Y2AsSe in R-3m by DFT-r2SCAN (remark: metallic, and in good metals electrons carry most of the heat) => Pugh's ratio B/G 1.54, longitudinal sound velocity 5.17 km/s, transverse speed of sound 3.05 km/s, average sound speed v_avg 3.38 km/s, ΘD 347 K, κph,min 0.75 W/m-K
tetragonal MnCo5Zn2 in I4/mmm by DFT-r2SCAN => bulk elastic modulus 167 GPa
rhombohedral RbCrF6 in R-3, under biaxial strain of -3.6% in the (0001) plane, other dimensions fixed by PBEsol+DMFT => largest screened d-shell local moment in the paramagnetic phase 0.995 μB, largest instantaneous d-shell magnetic moment 1.662 μB
monoclinic Mg2Au9 in C2/m by DFT-r2SCAN => smallest gold–gold separation d_min 2.85 Å, shortest Mg–Au distance 2.85 Å